## ordered InSb0.5P0.5 (I-42d, #122)
r2SCAN+rVV10 results
distance to the next valence band: 0.01 eV

## Fe2AlB2 (P4/mbm, #127)
DFT (r2SCAN) results
colour CIELAB (L*): 74
colour CIELAB (a*): 4
colour CIELAB (b*): 2

## FeGeSbO6 (P42nm, #102)
r2SCAN+U results
sizes of spin moments (with spin-orbit coupling, Fe): 4.03 μB

## InVO4-V, ε_biax = +3% in the (001) plane, all other strains zero
DFT (PBEsol) results
lowest optical phonon at the zone centre (negative if imaginary): 64.30 cm⁻¹
mean electronic relative permittivity: 6.933
long-wavelength refractive index (mean over directions): 2.633

## Hf6CoPt2 (Amm2, #38)
DFT (r2SCAN) results
field gradient Vzz (Co): 6.20 ×10²¹ V/m²
field gradient's asymmetry (Co): 0.64
quadrupole coupling size (Co): 62.9 MHz
highest NQR line (Co): 12.9 MHz

## CaIrGeSi2 (I4mm)
DFT (r2SCAN) results
quadrupole coupling size (Ge): 45.5 MHz
highest NQR line (Ge): 7.59 MHz
field gradient Vzz (Si): 6.47 ×10²¹ V/m²

## zinc blende CuCl (F-43m, #216)
r2SCAN+rVV10 results
formation energy: -0.58 eV/atom
observed: formation enthalpy -136 kJ/mol (cubic)

## eta-Ti4Ni2O, isolated V solute atom
DFT (r2SCAN) results
remark: it replaces Ti
heat of solution at saturation: -0.16 eV
change of volume: -3.4 Å³ per solute atom
solute moment: 0.5 μB

## BiPdF6 (Fm-3m, #225)
DFT (r2SCAN) results
Curie temperature: 348 K
mean field temperature: 404 K
Curie Weiss temperature: 404 K

## TlPuSn2I8 (P2/m, #10)
r2SCAN+U results
nearest neighbours (Sn–I): 3.09 Å
nearest neighbours (Pu–I): 3.11 Å
nearest neighbours (Tl–I): 3.41 Å

## Ca4Sb6O19 (I23, #197)
DFT (r2SCAN) results
field gradient Vzz (Ca): -2.38 ×10²¹ V/m²
field gradient's asymmetry (Ca): 0.00
quadrupole coupling size (Ca): 2.35 MHz
highest NQR line (Ca): 0.503 MHz
field gradient Vzz (Sb): -2.56 ×10²¹ V/m²
field gradient's asymmetry (Sb): 0.23

## MoVS2Se2 (P3m1, #156), 3 GPa
PBEsol+SOC results
net magnetic moment: 0.12 μB/atom

## ordered Ba2Zn0.5Cd0.5 (Cmmm, #65), ε_biax = -4.5% in the (001) plane, all other strains zero
DFT (PBEsol) results
remark: without LO-TO splitting
highest zone-center phonon frequency: 116 cm-1

## Nd2Co2Al (Immm, #71)
SOGGA results
remark: doubtful
calculated band gap: 0.00 eV

## CaZnAsH (R-3m, #166)
DFT (r2SCAN) results
volume: 17.8 Å³/atom

## CuSi2P3 (Cc), As on Si's site, site 4a at 0.48 0.08 0.5
r2SCAN with HSE06 band edges results
emission width at 300 K (hole capture at charge 0): 0.23 eV